DFT-r2SCAN gives Ga1 Ge1 Ir1 [F4̄3m, cubic] a permittivity at 633 nm (ε1) of -5.2 and a permittivity at 633 nm (ε2) of 7.6.

BSE on r2SCAN predicts that MgTiF6 [R-3] has a linear dichroism of the F K edge of 0.10 Mb and a depth of the F K edge's first peak under the conduction band by the Bethe-Salpeter equation of 4.4 eV.

MACE-MPA-0 (machine-learned potential) predicts that Ga2 In1 P2 Sb1 [Cm, monoclinic] has a bulk modulus of 56 GPa.

DFT-r2SCAN predicts that SrPuO3 [Imma] has a volume of 16 Å³ per atom.

DFT-PBEsol gives Co1 Na2 O4 Sr1 [I4̄, tetragonal] a bulk modulus of 74 GPa.

DFT-r2SCAN predicts that Cr2 Ir1 Rh5 [Amm2, orthorhombic] has a computed band gap with spin-orbit coupling of 0.00 eV.

DFT-r2SCAN predicts that Ba1 Cu3 Ga2 [Cmcm, orthorhombic] has a unscreened plasma energy of free electrons of 3.35 eV, a least unscreened plasma energy over polarisations of 2.81 eV, a lowest plasmon of 11.54 eV, a plasmonic quality −ε1/ε2 at 633 nm of 0.25, a sunlight absorbed by an opaque piece of 41 % and a daylight through a 10 nm film of 29 %.

DFT-r2SCAN gives Co2 S2 Sc7 [Imm2, orthorhombic] a states at the Fermi level per eV per atom of its element (Sc 3d) of 0.66, a states at the Fermi level per eV per atom of its element (Co 3d) of 0.41 and a states at the Fermi level per eV per atom of its element (S 3p) of 0.022.

HSE12 predicts that SrHfN2O8 [P-3] has an onset of strong absorption (10 per μm) of 6.391 eV, a reflectance at 589 nm of 8.534 %, a refractive index at 589 nm of 1.825, an extinction coefficient at 589 nm of 0.000, a refractive index at 193 nm of 2.377 and an extinction coefficient at 193 nm of 0.177.

r2SCAN+rVV10 gives H1 O7 P2 Tl1 [P2₁/c, monoclinic] a density of 4.53 g/cm³, an energy above competing phases of -3 meV/atom and a cohesive energy of 4.75 eV/atom.

r2SCAN+rVV10 predicts that Br6 Cd1 Cs2 Mg1 [Fm3̄m, cubic] has an energy of formation of -1.7 eV per atom.

DFT-r2SCAN gives Ca2 O7 Sr1 Ti2 [P4₂/mnm, tetragonal] an energy above hull of 10 meV/atom, a cohesive energy of 6.34 eV/atom and a density of 4.26 g/cm³.

r2SCAN+rVV10 gives Sr2YInTe5 [Cmc21] a volume of 34 Å³ per atom.

r2SCAN+rVV10 gives amorphous Al72Zr28 oxide (remark: a learned potential made the glass) a Cahill-Pohl minimum thermal conductivity at 300 K of 1.3 W/(m K), a Cahill-Pohl minimum thermal conductivity at high temperature of 1.6 W/(m K), a longitudinal speed of sound of 7.14 km/s and a transverse speed of sound of 3.84 km/s.

DFT-r2SCAN predicts that Ir1 Mo1 Nb1 Zr1 [F4̄3m, cubic] has a computed band gap of 0.0 eV.

DFT-r2SCAN gives Ni6 Ta1 Zn1 [P4/mmm, tetragonal] (remark: metallic, and in good metals electrons carry most of the heat) a bulk over shear modulus of 2.21, a longitudinal sound speed of 5.68 km/s, a transverse sound speed of 3.01 km/s, a mean sound speed of 3.37 km/s, a Debye temperature of 445 K and a minimum lattice thermal conductivity of 1.3 W/(m K).

r2SCAN + SOC predicts that holes in ScInS2 [R-3m] (remark: The undoped crystal's own electrons and holes change the coefficient by 10 μV/K or more up to 10¹⁸ per cm³ at 600 K and up to 10¹⁹ at 900 K, and the second set's often at heavier doping and lower temperature too. Those values hang on the gap, and on giving electrons and holes the same relaxation time. r2SCAN usually makes a gap too narrow. HSE06 gives these bands a gap of 0.82 eV) has a Seebeck coefficient at 900 K (doping 1e+18 per cm³) of 210 μV/K, a Seebeck coefficient at 900 K (doping 1e+19 per cm³) of 302 μV/K and a Seebeck coefficient at 900 K (doping 1e+20 per cm³) of 146 μV/K.

DFT-r2SCAN gives F1 O4 Se1 Tl3 [P4̄3m, cubic] a mean electron mass of 0.36 electron masses.

DFT-r2SCAN predicts that In1 Sn4 Sr1 [C2/m, monoclinic] has a density of states within about 0.4 eV of the Fermi level of 0.394 states/eV per atom.

DFT-r2SCAN predicts that Ir4 Ni5 W1 [P1̄, triclinic] has an energy of formation of -0.1 eV per atom.

r2SCAN+rVV10 predicts that CuSb2F8 [C2/m] has an energy above hull of 73 meV/atom, a cohesive energy of 3.79 eV/atom, a density of 4.62 g/cm³ and a formation energy with spin-orbit coupling of -2.249 eV/atom.

DFT-r2SCAN gives Hf3 Sc1 Zn8 [P3m1, trigonal] a site moments (Sc) of 0.48 μB.

DFT-r2SCAN predicts that Cu1 Mn1 O4 Pd1 [Imma, orthorhombic] has a mean spins with what they induce (Mn) of 3.95 μB.

r2SCAN+rVV10 with HSE06 band edges gives Co(0001) on a rutile-structured GeO₂(101) substrate an electron barrier of 0.78 eV.

DFT-r2SCAN gives Cu1 Ga1 Pt6 [Fm3̄m, cubic] a volume of 15 Å³ per atom.

MS0 gives Nb2 P4 Ta1 W1 [Fmm2, orthorhombic] an energy of formation of -0.8 eV per atom.

DFT-HSE06 predicts that Ge1 S4 Sr3 [Pmn2₁, orthorhombic] has a computed band gap of 2.8 eV.

r2SCAN+rVV10 predicts that K2AgGeCl5 [Cmc21] has an energy of formation of -1.4 eV per atom.

r2SCAN+rVV10 predicts that Fr4 Hf1 Po4 [I4̄2m, tetragonal] has an energy of formation of -1.0 eV per atom.

DFT-r2SCAN gives Pd2 Pt1 Rh1 [P4/mmm, tetragonal] a reflectance (450 nm) of 69 %, a reflectance (550 nm) of 74 %, a reflectance (633 nm) of 75 % and a reflectance (650 nm) of 75 %.

TASK predicts that a sheet of WMoO6 (-0.8% biaxial strain in its plane) (remark: doubtful) has an ionization potential of 8.6 eV.

r2SCAN+U predicts that Cr1 O6 Pb1 Sb1 [P3̄1c, trigonal] has a volume of 12 Å³ per atom.